WMo2Br12 [P-31m] | r2SCAN+rVV10 | magnetic moment: 0.00 μB/formula unit
Fe5Ag4Ni [Pmmm] | r2SCAN meta-GGA (remark: another spin order may be lower) | magnetic moment: 15.49 μB/formula unit
PtFe5 [No. 164] | DFT (PBE) | net moment: 13.59 μB/formula unit
MnZn2InN [P4/mmm] | DFT (PBEsol) (remark: doubtful; another spin order may be lower) | net moment per formula unit: 3.05 μB
CoSbO4 [No. 119] | r2SCAN+rVV10 (remark: doubtful; another spin order may be lower) | total magnetic moment per formula unit: 1.72 μB
NiKCl3 [No. 194] | r2SCAN+U | magnetic moment per formula unit: 0.00 μB
SnAu2Mg7 [No. 139] | r2SCAN meta-GGA | magnetic moment per formula unit: 0.00 μB
In2GeS [I-42d] | r2SCAN+rVV10 | total magnetic moment: 0.00 μB/formula unit
MoFr2OCl5 [No. 107] | DFT (PBEsol) (remark: other calculations of this phase find no net moment) | total magnetic moment: 1.00 μB per formula unit
MoFeCoO6 [No. 102] | r2SCAN+rVV10 | total magnetic moment: 0.00 μB/formula unit
Ba4S3Cl [No. 65] | r2SCAN meta-GGA | total spin moment: 0.00 μB/formula unit
PbRbCsSi [No. 88] | r2SCAN meta-GGA | total magnetic moment: 0.00 μB per formula unit
Sn3Li8Na4Sb [No. 160] | r2SCAN meta-GGA | net moment per formula unit: 0.00 μB
LaYO3 [Ibca] | r2SCAN meta-GGA | magnetic moment: 0.00 μB per formula unit
Mg2LuSbO6 [No. 148] | r2SCAN meta-GGA | magnetic moment per formula unit: 0.00 μB
BiPtSr2 [No. 63] | DFT (PBE) | total magnetic moment per formula unit: 0.00 μB
Ac3C4 [No. 65] | r2SCAN meta-GGA | net magnetic moment: 0.00 μB/formula unit
post-aragonite BaCO3 | r2SCAN+rVV10 | total magnetic moment per formula unit: 0.00 μB
TiCo2Si [No. 225] | HSE06+D3 | net magnetic moment per f.u.: 2.0 μB
Pd5Se2 [No. 15] | r2SCAN meta-GGA | total spin moment: 0.00 μB per formula unit
FeBi2ScO6 [No. 12] | r2SCAN meta-GGA (remark: another spin order may be lower) | total spin moment: 4.92 μB per formula unit
MoCu2O4 [No. 70] | r2SCAN meta-GGA | magnetic moment per formula unit: 0.00 μB
BeLiP [No. 129] | r2SCAN+rVV10 | magnetic moment per formula unit: 0.00 μB
FeNbW [No. 74] | DFT-LDA (remark: another spin order may be lower) | net magnetic moment: 1.18 μB/formula unit
Ru2Zr [No. 194] | DFT (PBE) | magnetic moment per formula unit: 0.00 μB
NaBO2 [No. 36] | HSE06 hybrid DFT | magnetic moment: 0.00 μB per formula unit
Ti2Ta2C2Bi [No. 194] | r2SCAN meta-GGA | magnetic moment per formula unit: 0.00 μB
Hf2AsN2 [No. 12] | HSEsol | magnetic moment per formula unit: 0.00 μB
V2CoGa [Immm] | r2SCAN meta-GGA | net magnetic moment: 0.00 μB per formula unit
GaInRh4Fe2 [No. 123] | PBEsol+SOC | net magnetic moment: 8.28 μB per formula unit
GaHfF7 [Cmme] | r2SCAN meta-GGA | magnetic moment: 0.00 μB per formula unit
CaSi2CN2 [Cmc21] | r2SCAN meta-GGA | net magnetic moment: 0.00 μB/formula unit